DFT results

Within r2SCAN+U, Li2MnRh2O5 (space group P3m1) is found to have a magnetization allowing for noncollinear spins of 0.00 T and a net magnetisation per magnetic atom with non-collinear spins allowed of 0.00 μ_B.
Ba4Ag4Si2Te9 (space group #55) was studied in r2SCAN+rVV10, where its bulk modulus K equals 39 GPa.